Calculated properties

At the PET-OMat-S (machine-learned potential) level, Hf₂TiNiSi₈ (Pm, monoclinic) shows a unit cell volume of 184.1 Å³ and a number of atoms in the cell of 12.
At the r2SCAN+U level, BaCuFeCmO₅ (P4mm, tetragonal) shows a unit-cell volume (9 atoms) of 119.1 Å³ and a volume per atom of 13.23 Å³.
At the r²SCAN level, Rb₂ThH₆ (P6̄2m, hexagonal) shows a unit-cell volume of 156.4 Å³ and a number of atoms in the cell of 9.
At the r²SCAN level, Ti₂V₄MoWSi₄ (Cm, monoclinic) shows a volume of the unit cell of 333.1 Å³ and a number of formula units Z of 2.